DFT results

When Mg31ZnO32 (Pm-3m, #221) is calculated with r²SCAN, the mean Bader charge (Mg) is 1.74 e, the mean Bader charge (Zn) is 1.30 e and the mean Bader charge (O) is -1.73 e. When Mn5SnO8 (C2) is calculated with r²SCAN+U, the largest spin moment within a sphere is 4.13 μB. When a V_N-Fe_Ga pair in wurtzite GaN (P6_3mc, #186) is calculated with HSE (remark: shallow levels aren't counted), the highest stable charge is 3 e and the lowest stable charge is -1 e. When CuMnCr2O6 (R3) is calculated with r²SCAN+U, the net moment is 0.80 μB per atom. We ran r²SCAN on V3S5 (P-1, #2) and found that its density is 3.67 g/cm³. When Ir2MnAl (P4/mmm, #123) is calculated with r²SCAN (remark: metallic, and in good metals electrons carry most of the heat), the bulk over shear modulus is 2.05, the longitudinal sound speed is 5.20 km/s, the transverse sound speed is 2.83 km/s, the mean sound speed is 3.15 km/s, the Debye temperature is 392 K and the minimum lattice thermal conductivity is 1.1 W/(m K). When Sn2GeS4 (P2_1/c, #14) is calculated with r²SCAN+rVV10, the bulk over shear modulus is 1.64, the longitudinal sound speed is 3.07 km/s, the transverse sound speed is 1.78 km/s, the mean sound speed is 1.97 km/s, the Debye temperature is 201 K and the minimum lattice thermal conductivity is 0.43 W/(m K). When Ti2Ni2Pt2ZnAl (P-4m2, #115) is calculated with r²SCAN, the mean Bader basin volume (Ti) is 9.2 Å³, the mean Bader basin volume (Ni) is 14.0 Å³, the mean Bader basin volume (Pt) is 23.1 Å³, the mean Bader basin volume (Zn) is 11.6 Å³ and the mean Bader basin volume (Al) is 6.1 Å³. We ran r²SCAN on Ca4Bi2O9 (P-3c1, #165) and found that its static permittivity is 11.1. We ran r²SCAN+U on TlCrMo2O8 (Pnma, #62) and found that its mean on site force constant (Tl) is 28 N/m, its mean on site force constant (Cr) is 329 N/m, its mean on site force constant (Mo) is 948 N/m and its mean on site force constant (O) is 264 N/m. When SmNi2B2C (I4/mmm, #139) is calculated with anisotropic Eliashberg theory in r²SCAN, the superconducting temperature by anisotropic Eliashberg theory in r2SCAN is 2.0 K. When TlIO3 (R3m, #160) is calculated with r²SCAN, the refractive indices for light polarised (across c) is 2.120 and the refractive indices for light polarised (along c) is 1.960. In the lab, TlIO3 (phase not stated) shows a refractive index of 2.04 (at 532 nm, in the basal plane, 298 K) and a refractive index of 1.87 (at 532 nm, along c, 298 K). When hole-type charge carriers in rocksalt GeSe is calculated with r²SCAN + SOC (remark: The undoped crystal's own electrons and holes change the coefficient by 10 μV/K or more up to 10¹⁸ per cm³ at 300 K, up to 10¹⁹ at 600 K and up to 10¹⁹ at 900 K, and the second set's often at heavier doping and lower temperature too. Those values hang on the gap, and on giving electrons and holes the same relaxation time. r2SCAN usually makes a gap too narrow. HSE06 gives these bands a gap of 0.14 eV), the Seebeck coefficient at 300 K (doping 1e+18 per cm³) is 106 μV/K, the Seebeck coefficient at 300 K (doping 1e+19 per cm³) is 84 μV/K and the Seebeck coefficient at 300 K (doping 1e+20 per cm³) is 41 μV/K. We ran evGW0@r²SCAN on AuZnI3 (C2/m, #12) (keeping the InZnI3 lattice) (remark: doubtful: a control may not isolate what it is meant to, or may not be quite as described) and found that its theoretical band gap is 4.05 eV. We ran r²SCAN-L on Hf2Sn2O (P-3m1) and found that its density of states within about 0.2 eV of the Fermi level is 0.472 states/eV per atom. We ran r²SCAN+rVV10 on K5BiCl8 (I-4, #82) and found that its nearest neighbours (Bi–Cl) is 2.81 Å and its nearest neighbours (K–Cl) is 3.05 Å.